Simulation summary

Task: estimate the r2SCAN+rVV10 result for Ca<sub>2</sub>BiSb<sub>2</sub> (P4/mbm, tetragonal).
Answer: ratio of absorption cross-section to particle volume for a small sphere suspended in water at wavelengths of 400 to 700 nm 16 μm²/μm³ and ratio of absorption cross-section to particle volume for a small sphere suspended in water at wavelengths of 700 to 1350 nm 9.8 μm²/μm³

Q: What does r2SCAN+rVV10 give for K<sub>2</sub>NiAs<sub>2</sub> (Cmcm, orthorhombic)?
A: The calculated density is 3.71 g/cc, the ΔE vs. competing phases is -20 meV per atom and the cohesive energy per atom is 3.10 eV/atom.

Q: What does r2SCAN+rVV10 give for Ba<sub>2</sub>PtSb<sub>2</sub> (C2/m, monoclinic)?
A: The 11 component of the elastic stiffness tensor in Voigt notation is 79.2 GPa, the 12 component of the elastic stiffness tensor in Voigt notation is 26.6 GPa, the 13 component of the elastic stiffness tensor in Voigt notation is 27.8 GPa, the 22 component of the elastic stiffness tensor in Voigt notation is 81.6 GPa, the 23 component of the elastic stiffness tensor in Voigt notation is 34.7 GPa and the 33 component of the elastic stiffness tensor in Voigt notation is 73.8 GPa.

Task: estimate the PBEsol result for Ti<sub>2</sub>Fe<sub>2</sub>RhPdAl<sub>2</sub> (P-4m2, tetragonal) (remark: doubtful).
Answer: net magnetization 0.03 Bohr magnetons per atom